compound	space group	case	experimental value	functional	result
VIrGe	#216	-	-	HSE06	calculated min. direct gap 1.89 eV; calculated band gap in the presence of spin-orbit coupling 1.19 eV; calculated direct band gap with SOC 1.72 eV
In2Hf2(Se2)(P2Se6)Se4	P-1	-	-	r2SCAN+rVV10	calculated min. direct gap 1.01 eV
C₂₀H₂₄CuN₁₈O₈	#2	-	-	HSE06	calculated min. direct gap 3.74 eV
NaFeF₆	#102	-	-	HSE06	calculated min. direct gap 4.10 eV
Hg₃ZrS₂Cl₆	#14	-	-	r2SCAN+rVV10	calculated min. direct gap 3.25 eV; calculated band gap in the presence of spin-orbit coupling 3.09 eV
BiHfSbO₆	#163	-	-	HSE06	calculated min. direct gap 3.49 eV; calculated band gap in the presence of spin-orbit coupling 3.13 eV; calculated direct band gap with SOC 3.13 eV
Rb₄TiO₄	#2	-	-	r2SCANh	calculated min. direct gap 4.29 eV; density ρ 3.93 g/cc; formation energy with respect to competing phases -47 meV/atom
Gd₂GaSbO₇	#74	-	-	HSE06	calculated min. direct gap 4.23 eV; calculated band gap in the presence of spin-orbit coupling 4.23 eV
MnWO4	P2/c	on the r2SCAN+U structure	-	r2SCAN0	calculated min. direct gap 4.55 eV
CaCuCmO3Cl	P4/nmm	-	-	r2SCAN	calculated min. direct gap 0.57 eV
hexagonal Na₃Sb	#194	geometry: r2SCAN-rVV10	band gap 1.1 eV (α)	r2SCANh	calculated min. direct gap 1.37 eV
Rb₃NbTe₂Se₂	#42	-	-	HSE06	calculated min. direct gap 2.11 eV; calculated band gap in the presence of spin-orbit coupling 2.00 eV; calculated direct band gap with SOC 2.00 eV